Simulation summary

Crystal, Symmetry, Theory, Result
SnPt3Sr3, "Cmcm, No. 63", DFT-r2SCAN, Sr 4d partial density of states at the Fermi level per eV per Sr atom 0.42; Pt 5d partial density of states at the Fermi level per eV per Pt atom 0.38; Sn 5s partial density of states at the Fermi level per eV per Sn atom 0.050; Sn 5p partial density of states at the Fermi level per eV per Sn atom 0.99
TaSc6O12, "R-3, No. 148", DFT-r2SCAN, NN Ta–O separation 1.98 Å; NN Sc–O separation 2.05 Å